DFT results

1. SiGeN<sub>2</sub>O (P1, triclinic), (001)-plane biaxial strain: +1.5%, cell clamped out of plane: GGA-PBEsol computed band gap 3.23 eV
2. ordered Cd<sub>0.75</sub>Hg<sub>0.25</sub>S<sub>0.5</sub>Te<sub>0.5</sub> (R3m, rhombohedral): HSE06 hybrid DFT computed band gap 0.49 eV
3. ScSr<sub>2</sub>PO<sub>6</sub> (I4/mmm, tetragonal), in the Sr<sub>2</sub>ScSbO<sub>6</sub> lattice: HSE06 hybrid DFT computed band gap 4.76 eV
4. In4Al2P3Sb2As (R3): r2SCAN meta-GGA computed band gap 0.25 eV
5. HfZrGeS<sub>6</sub> (P3m1, trigonal): TPSS computed band gap 0.46 eV
6. (010) Ag<sub>4</sub>Au<sub>3</sub> surface (Immm, orthorhombic), 6.1 Å thin film: HSE06 hybrid DFT computed band gap 0.00 eV
7. CsIrS₂ (R-3m, #166): HSE06 hybrid DFT computed band gap 2.26 eV
8. Nb<sub>2</sub>Sn<sub>2</sub>O<sub>7</sub> (C2/m, monoclinic): TASK computed band gap 2.41 eV; vs observed: Nb2Sn2O7 (pyrochlore, Fd-3m): band gap = 2.4 eV
9. TaAu5 (C2/m): GGA-PBEsol computed band gap 0.00 eV
10. Co<sub>2</sub>Ca<sub>2</sub>P<sub>2</sub>N (C2/m, monoclinic): HSE06 hybrid DFT computed band gap 0.00 eV
11. In<sub>2</sub>ScYN<sub>4</sub> (P-42m, tetragonal): rSCAN computed band gap 1.17 eV
12. Ag<sub>5</sub>Pd<sub>5</sub>Ba<sub>2</sub> (Pmmm, orthorhombic): r2SCAN meta-GGA computed band gap 0.00 eV
13. C16H12Se2 (P21): r2SCANh computed band gap 3.21 eV
14. Sn<sub>4</sub>CuAuPd<sub>2</sub> (P-3m1, trigonal), in the Co<sub>2</sub>AuCuSn<sub>4</sub> lattice: r2SCAN+rVV10 computed band gap 0.00 eV
15. K3Ba2NpO6 (C2/m): r2SCAN meta-GGA computed band gap 1.13 eV
16. HgCsAsO<sub>4</sub> (P2<sub>1</sub>/m, monoclinic): HSE06 hybrid DFT computed band gap 3.25 eV